Simulation summary

With HSE06, we obtain for RhLi4SbO6 (space group No. 5) a calculated least direct gap of 4.27 eV, a calculated band gap with spin-orbit coupling of 4.19 eV and a calculated least direct gap with spin-orbit coupling of 4.26 eV.
Experimentally, MgSe (zinc blende, F-43m) has a band gap of 4.05 eV (300 K). With HSE06, we obtain for NiAs-type magnesium selenide a calculated least direct gap of 3.46 eV and a calculated band gap with spin-orbit coupling of 3.22 eV.
With HSE06, we obtain for RhAlO3 (space group No. 194) a calculated least direct gap of 3.85 eV and a calculated band gap with spin-orbit coupling of 3.84 eV.
With r2SCAN+U, we obtain for NiZn2O4 (space group No. 91) a calculated least direct gap of 1.11 eV.
Calculations on cesium dodecachloro-closo-dodecaborate (space group No. 148) with HSE06 yield a calculated least direct gap of 4.43 eV and a calculated band gap with spin-orbit coupling of 4.42 eV.
Calculations on USr2Tl3S6 (space group No. 12) with HSE06 yield a calculated least direct gap of 2.46 eV.
As measured, BeS (F-43m) has a density of 2.36 g/cm³ (ZnS type). With HSE06+D3, we obtain for zinc blende beryllium sulphide (space group No. 216) a calculated least direct gap of 6.85 eV, a density of 2.47 g/cm³ and an energy above competing phases of -1215 meV/atom.
Calculations on magnesium selenate (space group No. 62) with GW (G₀W₀@r2SCAN) yield a calculated least direct gap of 7.26 eV, a quasiparticle weight at valence top of 0.79, a quasiparticle weight at conduction bottom of 0.84, a calculated band gap with spin-orbit coupling of 7.16 eV and a calculated least direct gap with spin-orbit coupling of 7.26 eV.
Calculations on Fe2SrO6 (space group No. 162) with HSE06 yield a calculated least direct gap of 2.84 eV.
Calculations on Fe2KRbI8 (space group No. 12) with HSE06 yield a calculated least direct gap of 2.23 eV and a calculated band gap with spin-orbit coupling of 2.08 eV.
With HSE06, we obtain for FrPtIO6 (space group P312) a calculated least direct gap of 3.82 eV, a calculated band gap with spin-orbit coupling of 3.58 eV and a calculated least direct gap with spin-orbit coupling of 3.59 eV.
Calculations on VZnSiO5 (space group No. 2) with HSE06 yield a calculated least direct gap of 2.87 eV.
With HSE06, we obtain for C13H22O4 (space group No. 2) a calculated least direct gap of 6.98 eV and a calculated band gap with spin-orbit coupling of 6.86 eV.
Calculations on Al2BiSe4 (space group No. 126) with HSE06 yield a calculated least direct gap of 3.06 eV, a calculated band gap with spin-orbit coupling of 2.13 eV and a calculated least direct gap with spin-orbit coupling of 2.17 eV.
Calculations on Bi2PrO4Br (space group No. 123) with r2SCAN (remark: 4f levels left out) yield a calculated least direct gap of 2.16 eV, a calculated band gap with spin-orbit coupling of 1.46 eV and a calculated least direct gap with spin-orbit coupling of 2.02 eV.
Calculations on LiPbSb (space group P4/nmm) with HSE06 yield a calculated least direct gap of 1.18 eV and a calculated band gap with spin-orbit coupling of 0.00 eV.
With HSE06, we obtain for Ag2CuVTe4 (space group P-42m) a calculated least direct gap of 1.23 eV and a calculated band gap with spin-orbit coupling of 1.03 eV.
In the lab, BaTiO3 (P4mm) shows a smallest direct gap of 3.05 eV (298 K, optical absorption) and a band gap of 3.25 eV. With HSE06, we obtain for hexagonal barium titanium oxide a calculated least direct gap of 3.33 eV and a calculated band gap with spin-orbit coupling of 3.33 eV.
Calculations on PtRaTeO6 (space group No. 149) with HSE06 yield a calculated least direct gap of 3.92 eV, a calculated band gap with spin-orbit coupling of 3.72 eV and a calculated least direct gap with spin-orbit coupling of 3.72 eV.
Calculations on Cs2K2OBr2 (space group I4/mmm) with HSE06 yield a calculated least direct gap of 2.51 eV and a calculated band gap with spin-orbit coupling of 2.50 eV.
Calculations on PrSbO4 (space group No. 14) with HSE06 (remark: 4f levels left out) yield a calculated least direct gap of 4.12 eV, a calculated band gap with spin-orbit coupling of 4.08 eV and a calculated least direct gap with spin-orbit coupling of 4.11 eV.
With HSE06, we obtain for Cd3Mg5Cu2I18 (space group No. 150) a calculated least direct gap of 3.32 eV.
Measurements on LiTaO3 (R3c) find a smallest direct gap of 4.9 eV (298 K). With TASK, we obtain for ferroelectric lithium metatantalate (space group No. 161) (using the r²SCAN-relaxed structure) a calculated least direct gap of 4.99 eV.
With HSE06, we obtain for NaBrF2 (space group No. 194) a calculated least direct gap of 3.15 eV, a calculated band gap with spin-orbit coupling of 2.98 eV and a calculated least direct gap with spin-orbit coupling of 2.98 eV.
Calculations on InFeBa2O5 (space group No. 36) with HSE06 yield a calculated least direct gap of 3.90 eV.
Calculations on Sr2SbI (space group No. 166) with r2SCAN+rVV10 yield a calculated least direct gap of 1.64 eV and a calculated band gap with spin-orbit coupling of 1.21 eV.
With HSE06, we obtain for Ba2PoI2 (space group No. 164) a calculated least direct gap of 3.47 eV, a calculated band gap with spin-orbit coupling of 2.48 eV and a calculated least direct gap with spin-orbit coupling of 2.88 eV.
With HSE06, we obtain for CuCaSeF (space group No. 129) a calculated least direct gap of 2.52 eV and a calculated band gap with spin-orbit coupling of 2.47 eV.
Calculations on Nb2NiMg2O8 (space group No. 15) with HSE06 yield a calculated least direct gap of 4.74 eV.
Calculations on RbH2I (space group No. 59) with HSE06 yield a calculated least direct gap of 5.59 eV, a calculated band gap with spin-orbit coupling of 5.31 eV and a calculated least direct gap with spin-orbit coupling of 5.31 eV.
With r2SCAN, we obtain for scandium(III) tellurite (space group No. 62) a calculated least direct gap of 3.76 eV and a calculated band gap with spin-orbit coupling of 3.69 eV.
Calculations on Pm2Br5 (space group No. 11) with HSE06 (remark: 4f levels left out) yield a calculated least direct gap of 1.09 eV.